When cubic Ge3N4 (germanium nitride) [I-43d] is calculated with PW91, the unit-cell volume is 324.8 Å³ and the number of formula units Z is 4.
When monoclinic MnIn31Sn16Se16 [P2] is calculated with r²SCAN+rVV10, the unit-cell volume (64 atoms) is 2065 Å³.